{"compound": "A15 V3Ga", "system": "biaxially strained by -1.5% in the (001) plane", "lab value": "unstrained V3Ga (Pm-3n): Sommerfeld coefficient = 96.8 mJ/(mol K²)", "method": "PBEsol+DMFT", "Sommerfeld coefficient γ [mJ/(mol K²)]": 20.076}
{"compound": "monoclinic Fe3In4", "space_group": "C2/m", "system": "at p = 12 GPa", "method": "PBEsol+DMFT", "Sommerfeld coefficient γ [mJ/(mol K²)]": 91.35}